Calculated properties

According to LDA+SOC, calcium telluride (CaTe) (space group P63/mmc) has a conventional cell volume of 121.7 Å³ and a number of atoms in the cell of 4. According to B3LYP, CsNaH2 (space group R3m) has a volume of the conventional unit cell (hexagonal axes) of 278.2 Å³ and a number of atoms in the cell of 12. At the r²SCAN level, LaIrGaSnSi (space group P4/nmm) shows a cell volume V of 211.7 Å³ and a number of formula units Z of 2. According to rev-vdW-DF2, GeSb2Se4 (space group R3m) has a conventional cell volume (hexagonal axes) of 547.1 Å³, a number of formula units Z of 3 and a volume per atom of 26.05 Å³. At the r²SCAN level, Zn7Al (space group Fm-3m) shows a volume of the conventional unit cell (32 atoms) of 468.2 Å³ and a volume per atom of 14.63 Å³. According to GGA-PBEsol, MgPbSnTe3 (space group P3m1) has a unit cell volume of 181.3 Å³ and a number of atoms in the cell of 6. At the r²SCAN level, La3Cu2Ga4 (space group C2/m) shows a cell volume V of 407.3 Å³ and a number of atoms in the cell of 18. According to GGA-PBEsol, NbIrAl2 (space group I-4m2) has a unit cell volume of 120.9 Å³ and a number of formula units Z of 2. According to MS2, SnGe6Si (space group P3m1) has a unit cell volume of 191.5 Å³ and a number of formula units Z of 1. At the LDA level, CaZn3O4 (space group Pm-3m) shows a cell volume V (Z = 1) of 82.29 Å³. At the SevenNet-l3i5 (machine-learned potential) level, MnNi6Cd (space group P4/mmm) shows a volume of the conventional unit cell of 95.21 Å³, a number of formula units Z of 1 and a volume per atom of 11.90 Å³. According to GGA-PBEsol, La6MoS12 (space group R-3) has a cell volume V (hexagonal axes, 57 atoms) of 1448 Å³ and a volume per atom of 25.40 Å³. According to r²SCAN+rVV10, AgGeTe2 (space group Pmn21) has a cell volume (8 atoms) of 233.4 Å³ and a volume per atom of 29.17 Å³. According to r²SCAN+U, KUWO6 (space group Imma) has a unit cell volume (Z = 4) of 622.4 Å³ and a volume per atom of 17.29 Å³. At the vdW-DF-C09 level, Cr3Fe3Sn2 (space group P-6m2) shows a unit cell volume (8 atoms) of 110.2 Å³. At the r²SCAN level, KLiSiF6 (space group P312) shows a conventional cell volume of 121.8 Å³ and a number of formula units Z of 1.